Calculated properties

crystal  symmetry  functional  remark  result
TiNbB2  Amm2  DFT (r2SCAN)  -  volume of the unit cell (8 atoms) 87.92 Å³
C₁₈H₁₆BrNO₂  P1̄, triclinic  r²SCAN+rVV10  -  unit cell volume (Z = 2) 736.4 Å³
YV6S8  R-3  DFT (PBEsol)  -  volume of the conventional unit cell (hexagonal axes, Z = 3) 713.7 Å³
Ti-V compound Ti₆V₇  R3̄m, rhombohedral  DFT (r2SCAN)  -  unit cell volume (hexagonal axes) 589.7 Å³; number of formula units Z 3; volume per atom 15.12 Å³
Cs₂BiSb (cesium bismuth antimonide)  P2₁2₁2₁, orthorhombic  r²SCAN+rVV10  -  unit cell volume 765.8 Å³; number of formula units Z 4
Ga₃AlIn₄N₇Sb  Pm, monoclinic  PET-MAD-S 1.6 (machine-learned potential)  -  conventional cell volume 236.4 Å³; number of atoms in the cell 16
ScGe₃O₆H₃  R3m, rhombohedral  DFT (PBEsol)  -  volume of the conventional unit cell (hexagonal axes) 523.6 Å³; number of formula units Z 3
BNH  Cmcm  r²SCAN+rVV10  -  cell volume (24 atoms) 212.4 Å³
Pd10InHgSe2  I4/mmm  DFT (PBEsol)  -  conventional cell volume (Z = 2) 451.4 Å³; volume per atom 16.12 Å³
VCoNi2  Cmcm  DFT (r2SCAN)  -  unit cell volume 174.2 Å³; number of atoms in the cell 16
CaZn₂Ge₂ (calcium zinc germanide)  C2/m, monoclinic  MACE-MPA-0 (machine-learned potential)  doubtful  unit cell volume (10 atoms) 196.2 Å³; volume per atom 19.62 Å³
Na₂Li₂IrO₄ (sodium lithium iridium oxide)  C2/m, monoclinic  MACE-MPA-0 (machine-learned potential)  -  unit cell volume 213.1 Å³; number of atoms in the cell 18
rhombohedral GeTe  -  DFT (r2SCAN)  -  cell volume V (hexagonal axes) 167.5 Å³; number of atoms in the cell 6; volume per atom 27.92 Å³
Y₃C (yttrium carbide)  Immm, orthorhombic  HSEsol  -  conventional cell volume (Z = 2) 201.2 Å³
SrSn3S4  R3m  DFT (r2SCAN)  -  conventional cell volume (hexagonal axes, 24 atoms) 658.6 Å³
HfTi3O8  C222  PET-OMat-S (machine-learned potential)  -  cell volume V 296.0 Å³; number of formula units Z 2; volume per atom 12.33 Å³
SnSi₇ (tin silicide)  Cm, monoclinic  PET-MAD-S 1.6 (machine-learned potential)  -  volume of the unit cell 349.3 Å³; number of formula units Z 2; volume per atom 21.83 Å³
MgSrGe₂O₆  C2/c, monoclinic  DFT (r2SCAN)  -  volume of the conventional unit cell (Z = 4) 580.4 Å³
Cu3AgCd2Si2Te8  C2  BLYP  -  volume of the unit cell (Z = 2) 1013 Å³; volume per atom 31.64 Å³
BeMn₆Nb₆Si₄C  P6̄2m, hexagonal  DFT (r2SCAN)  -  cell volume (18 atoms) 241.9 Å³
YbPdAg4  F-43m  r²SCAN+SOC  -  unit-cell volume 454.0 Å³; number of atoms in the cell 24
Cd5SeTe4  R3m  DFT (r2SCAN)  -  volume of the conventional unit cell (hexagonal axes) 1018 Å³; number of formula units Z 3
Li2NiF4  Imma  DFT (PBE)  -  cell volume (Z = 4) 297.1 Å³; volume per atom 10.61 Å³
BaMg₂F₆ (barium magnesium fluoride)  P4/mmm, tetragonal  DFT (r2SCAN)  -  unit cell volume (9 atoms) 129.8 Å³; volume per atom 14.42 Å³